Calculated properties

| Compound | Symmetry | Method | Remark | Result |
|---|---|---|---|---|
| monoclinic RbNiUS4 | P2_1/m | r2SCAN | - | energy above hull 89 meV/atom; cohesive energy 4.48 eV/atom; states at Fermi level 0.23 per eV per atom; unenhanced Sommerfeld coefficient 3.71 mJ/(mol K²); density 5.06 g/cm³; formation energy with spin-orbit coupling -1.244 eV/atom |
| rhombohedral BaMn4Se8 | R-3m | r2SCAN+rVV10 | - | energy above hull 74 meV/atom; cohesive energy 3.82 eV/atom; states at Fermi level 0.63 per eV per atom; unenhanced Sommerfeld coefficient 19.2 mJ/(mol K²); density 4.62 g/cm³ |
| TaPd6Al | P4/mmm | r2SCAN | - | energy above hull 0.0 meV/atom; cohesive energy 5.11 eV/atom; states at Fermi level 0.13 per eV per atom; unenhanced Sommerfeld coefficient 2.40 mJ/(mol K²); density 11.83 g/cm³; formation energy with spin-orbit coupling -0.588 eV/atom |
| Sr2PdAgN | P4/mmm | r2SCAN | - | energy above hull 105 meV/atom; cohesive energy 3.53 eV/atom; states at Fermi level 0.35 per eV per atom; unenhanced Sommerfeld coefficient 4.10 mJ/(mol K²); density 5.96 g/cm³ |
| tetragonal Fe5Ir | P4/mmm | r2SCAN | - | energy above hull 22 meV/atom; cohesive energy 5.17 eV/atom; states at Fermi level 0.46 per eV per atom; unenhanced Sommerfeld coefficient 6.48 mJ/(mol K²); density 10.56 g/cm³; formation energy with spin-orbit coupling -0.098 eV/atom |
| AuSn with Cu on 1 of 10 Au sites and In on 5 of 10 Sn sites | - | r2SCAN | - | volume change on forming from the elements 0.901 %; heat of formation -0.229 eV/atom; energy above competing phases -0.0083 eV/atom |
| orthorhombic AlWO4 | Cmmm | r2SCAN+U | - | isochoric heat capacity (50 K) 10.8 J/(mol K); isochoric heat capacity (100 K) 32.4 J/(mol K); isochoric heat capacity (200 K) 76.2 J/(mol K); isochoric heat capacity (298 K) 104.4 J/(mol K); isochoric heat capacity (600 K) 135.0 J/(mol K); isochoric heat capacity (1000 K) 144.0 J/(mol K) |
| orthorhombic Sr2CaAs2 | Ibam | r2SCAN+rVV10 | - | vibrational entropy (50 K) 29.5 J/(mol K); vibrational entropy (100 K) 81.0 J/(mol K); vibrational entropy (200 K) 154.0 J/(mol K); vibrational entropy (298 K) 201.0 J/(mol K); vibrational entropy (600 K) 286.5 J/(mol K); vibrational entropy (1000 K) 349.5 J/(mol K) |
| BiScO3 | C2/c | r2SCAN, harmonic | - | ratio of the lowest phonon gap's upper edge to its lower (1 if there is no gap) by r2SCAN 1.05; zero-point energy by r2SCAN 57.0 meV per atom; vibrational entropy at 298 K by r2SCAN 115.5 J/(mol K) |
| orthorhombic CrMn2Ir5 | Pbam | r2SCAN | - | energy above hull 78 meV/atom; cohesive energy 5.98 eV/atom; states at Fermi level 0.80 per eV per atom; unenhanced Sommerfeld coefficient 15.04 mJ/(mol K²); density 16.98 g/cm³; formation energy with spin-orbit coupling -0.290 eV/atom |
| cubic Nb8Mn5Fe3 | Pm-3m | PBEsol+DMFT | - | electronic heat capacity coefficient γ 70.66 mJ/(mol K²) |
| Sr4As2O | I4/mmm | r2SCAN+rVV10 | - | vibrational entropy (50 K) 43.4 J/(mol K); vibrational entropy (100 K) 114.1 J/(mol K); vibrational entropy (200 K) 213.5 J/(mol K); vibrational entropy (298 K) 277.9 J/(mol K); vibrational entropy (600 K) 396.9 J/(mol K); vibrational entropy (1000 K) 485.1 J/(mol K) |
| tetragonal CsRu2As2 | I4/mmm | PBEsol+DMFT | - | electronic heat capacity coefficient γ 9.740 mJ/(mol K²) |
| tetragonal Nb3Si2 | P4/mbm | r2SCAN | - | isochoric heat capacity (50 K) 17.0 J/(mol K); isochoric heat capacity (100 K) 54.5 J/(mol K); isochoric heat capacity (200 K) 94.5 J/(mol K); isochoric heat capacity (298 K) 109.0 J/(mol K); isochoric heat capacity (600 K) 120.5 J/(mol K); isochoric heat capacity (1000 K) 123.0 J/(mol K) |
| rhombohedral Ta2V3Ge | R-3m | PBEsol+DMFT | - | electronic heat capacity coefficient γ 14.412 mJ/(mol K²) |
| ZrTi5Zn4 | P4/mmm | r2SCAN | - | energy above hull 61 meV/atom; cohesive energy 3.66 eV/atom; states at Fermi level 0.53 per eV per atom; unenhanced Sommerfeld coefficient 12.4 mJ/(mol K²); density 6.04 g/cm³ |
| tetragonal Sr2Co2GaGe | P4mm | PBEsol+DMFT | - | electronic heat capacity coefficient γ 11.784 mJ/(mol K²) |
| triclinic In2TeS5 | P-1 | PET-MAD, harmonic, at constant volume, on a structure that the potential relaxed and DFT didn't | - | harmonic heat capacity at 298 K by a learned potential 184.8 J/(mol K) |
| trigonal Fe2Ni3Ga | P-3m1 | r2SCAN | - | energy above hull 69 meV/atom; cohesive energy 4.50 eV/atom; states at Fermi level 0.82 per eV per atom; unenhanced Sommerfeld coefficient 11.58 mJ/(mol K²); density 8.52 g/cm³ |
| monoclinic MnCoC | P2_1/c | r2SCAN | - | energy above hull 219 meV/atom; cohesive energy 5.10 eV/atom; states at Fermi level 0.51 per eV per atom; unenhanced Sommerfeld coefficient 3.60 mJ/(mol K²); density 7.17 g/cm³ |
| tetragonal YRuAl5 | P4/mmm | r2SCAN | - | energy above hull 52 meV/atom; cohesive energy 4.61 eV/atom; states at Fermi level 0.32 per eV per atom; unenhanced Sommerfeld coefficient 5.25 mJ/(mol K²); density 4.26 g/cm³ |
| orthorhombic BaEr2NiO5 | Immm | r2SCAN+U | - | isochoric heat capacity (50 K) 41.4 J/(mol K); isochoric heat capacity (100 K) 96.3 J/(mol K); isochoric heat capacity (200 K) 159.3 J/(mol K); isochoric heat capacity (298 K) 187.2 J/(mol K); isochoric heat capacity (600 K) 213.3 J/(mol K); isochoric heat capacity (1000 K) 220.5 J/(mol K) |
| orthorhombic MnCu6Sn | Amm2 | r2SCAN | - | energy above hull 69 meV/atom; cohesive energy 3.70 eV/atom; states at Fermi level 0.29 per eV per atom; unenhanced Sommerfeld coefficient 5.44 mJ/(mol K²); density 8.69 g/cm³; formation energy with spin-orbit coupling 0.037 eV/atom |
| amorphous Ca36Al33Si31 oxide | - | r2SCAN+rVV10 | a learned potential made the glass | vibrational entropy at 300 K 1.97 k_B per atom; zero-point energy 86.0 meV/atom |